Computed values

Task: estimate the r²SCAN result for FeSTe [Pmn21] (temperature: 300 K).
Answer: κph ∥ a 18 W m-1 K-1, b-axis lattice thermal conductivity 13 W m-1 K-1 and κL,c 14 W m-1 K-1

Q: What does r²SCAN give for Sc2WO6 [P42/mnm] (at 300 K)?
A: The 50% thermal conductivity accumulation frequency is 75 cm⁻¹ and the 90% thermal conductivity accumulation frequency is 219 cm⁻¹.

Task: estimate the r²SCAN result for AlFeIr2 [P4/mmm].
Answer: ħω_p (intraband, unscreened) 2.28 eV, lowest principal unscreened plasma frequency 0.70 eV, lowest plasmon excitation energy 20.62 eV, solar-weighted absorptance of an optically thick sample 45 %, daylight transmission at 10 nm thickness 16 % and spectral width of the indefinite-permittivity range 0.00 eV

Task: estimate the r2SCAN+rVV10 result for a-ZnO–In2O3–SnO2 (65.5 mol% ZnO, 13 mol% In2O3, 21.5 mol% SnO2) (remark: a learned potential made the glass; this method failed its lab check; its conductivities tend to be low).
Answer: thermal conductivity (Allen-Feldman, 100 K) 0.461 W m-1 K-1, thermal conductivity (Allen-Feldman, 150 K) 0.598 W m-1 K-1, thermal conductivity (Allen-Feldman, 200 K) 0.691 W m-1 K-1, thermal conductivity (Allen-Feldman, 250 K) 0.754 W m-1 K-1, thermal conductivity (Allen-Feldman, 400 K) 0.849 W m-1 K-1 and thermal conductivity (Allen-Feldman, 500 K) 0.876 W m-1 K-1